DFT results

Formula & Space group & System & Theory & Result \\
\hline
Mg3Hf2ZrN6 & #12 & (131) surface, Mg3Hf2ZrN6 termination above Mg3Hf2ZrN6 & r²SCAN & computed E_gap at the surface 1.41 eV \\
TiRh4Zn2Si & P4/mmm & - & r²SCAN & Vzz(Si) -0.21 ×10²¹ V/m²; (Vxx − Vyy)/Vzz at the Si site 0.00 \\